[r2SCAN] N2SiTi4 [#63]: states at the Fermi level = 0.51 per eV per atom
[r2SCAN] Nb12In3Si [Pmmm]: states at the Fermi level = 1.36 per eV per atom
[r2SCAN] Sr5Ga2 [Ibam]: states at the Fermi level = 0.16 per eV per atom
[r2SCAN+U] trivanadium heptaoxide (V3O7) [#139]: states at the Fermi level = 0.068 per eV per atom
[r2SCAN] La2PtRh3Sn4 [#115]: states at the Fermi level = 0.73 per eV per atom
[r2SCAN] Cu4ScY [#71]: states at the Fermi level = 0.57 per eV per atom
[r2SCAN] CaRu2Ta [#123]: states at the Fermi level = 0.40 per eV per atom
[r2SCAN] AuCoNb [#63]: states at the Fermi level = 0.53 per eV per atom